First-principles data

| crystal | space group | case | theory | remark | result |
|---|---|---|---|---|---|
| Rb5PdPoO2 | P4/mmm | - | r2SCAN+rVV10 | - | basal-plane hole effective mass 4.0 m_0 |
| NpZn3As3 | R-3 | - | r²SCAN | - | electron effective mass 0.39 m_0 |
| BaGe3Te4 | Pm | +1.5% biaxial strain in the (100) plane | GLLB-SC | - | orientationally averaged effective hole mass (harmonic average) 0.521 m_0 |
| As2P | C2/m | - | HSE06 + SOC | - | thermopower S (undoped, T = 900 K) -242 uV/K |
| Pd2Au3Sn2(010) | C2/m | 8.7 Å film | vdW-DF3-opt2 | doubtful: it includes the strain energy of another functional's geometry | γ_surf 1.17 J/m² |
| YbPtSb(100) | F-43m | terminated by half a plane of Pt over YbSb | r²SCAN | - | γ_surf 1.05 J/m² |
| Cd2SiTe4 | I-42m | - | PBEsol+SOC | doubtful: it includes the strain energy of another functional's geometry | formation energy from the elements -0.19 eV/atom |
| Rb3TaF8 | P63mc | - | r²SCAN | - | nearest-neighbour bond length d(Ta–F) 1.95 Å; nearest-neighbour bond length d(Rb–F) 2.79 Å |